With r²SCAN, we obtain for CaFeCoC2 [I-4m2, tetragonal] a Ca 3d PDOS at EF (states/eV/Ca atom) of 0.21, a Fe 3d PDOS at EF (states/eV/Fe atom) of 0.78, a Co 3d PDOS at EF (states/eV/Co atom) of 0.42 and a C 2p PDOS at EF (states/eV/C atom) of 0.23.
Calculations on Zr4AuAlN2 [P-6m2, hexagonal] with r²SCAN yield a Zr 4d PDOS at EF (states/eV/Zr atom) of 0.60, an Au 5d PDOS at EF (states/eV/Au atom) of 0.12, an Al 3p PDOS at EF (states/eV/Al atom) of 0.15 and a N 2p PDOS at EF (states/eV/N atom) of 0.077.
Calculations on Sr3Mg4Au4 [Immm, orthorhombic] with r²SCAN yield a Sr 4d PDOS at EF (states/eV/Sr atom) of 0.58 and an Au 5d PDOS at EF (states/eV/Au atom) of 0.032.
Calculations on Ba2AgAu2 [C2/m] with r²SCAN yield a Ba 5d PDOS at EF (states/eV/Ba atom) of 0.76, an Ag 4d PDOS at EF (states/eV/Ag atom) of 0.025 and an Au 5d PDOS at EF (states/eV/Au atom) of 0.040.
With r²SCAN, we obtain for Pt6Cu5 [P1, triclinic] a Pt 5d PDOS at EF (states/eV/Pt atom) of 0.85 and a Cu 3d PDOS at EF (states/eV/Cu atom) of 0.21.
Calculations on Ta2Nb3Au [P4/mmm, tetragonal] with r²SCAN yield a Ta 5d PDOS at EF (states/eV/Ta atom) of 0.67, a Nb 4d PDOS at EF (states/eV/Nb atom) of 1.11 and an Au 5d PDOS at EF (states/eV/Au atom) of 0.23.
Calculations on Y6Co2Zn [Immm, orthorhombic] with r²SCAN yield an Y 4d PDOS at EF (states/eV/Y atom) of 0.75, a Co 3d PDOS at EF (states/eV/Co atom) of 0.54 and a Zn 3d PDOS at EF (states/eV/Zn atom) of 0.011.
With r²SCAN, we obtain for Y5Sn3 [I4/mcm] an Y 4d PDOS at EF (states/eV/Y atom) of 0.72, a Sn 5s PDOS at EF (states/eV/Sn atom) of 0.007 and a Sn 5p PDOS at EF (states/eV/Sn atom) of 0.083.
With r²SCAN, we obtain for PrCu2In [Fm-3m] a Pr 5d PDOS at EF (states/eV/Pr atom) of 0.57, a Cu 3d PDOS at EF (states/eV/Cu atom) of 0.085, an In 5s PDOS at EF (states/eV/In atom) of 0.011 and an In 5p PDOS at EF (states/eV/In atom) of 0.40.
With r²SCAN, we obtain for Ta6VW [I4/mmm] a Ta 5d PDOS at EF (states/eV/Ta atom) of 0.77, a V 3d PDOS at EF (states/eV/V atom) of 0.86 and a W 5d PDOS at EF (states/eV/W atom) of 0.51.
With r²SCAN, we obtain for Mg11Au4In9 [Cmmm] an Au 5d PDOS at EF (states/eV/Au atom) of 0.050, an In 5s PDOS at EF (states/eV/In atom) of 0.11 and an In 5p PDOS at EF (states/eV/In atom) of 0.47.
Calculations on ScNi2In [Pmma, orthorhombic] with r²SCAN yield a Sc 3d PDOS at EF (states/eV/Sc atom) of 0.62, a Ni 3d PDOS at EF (states/eV/Ni atom) of 0.78, an In 5s PDOS at EF (states/eV/In atom) of 0.049 and an In 5p PDOS at EF (states/eV/In atom) of 0.43.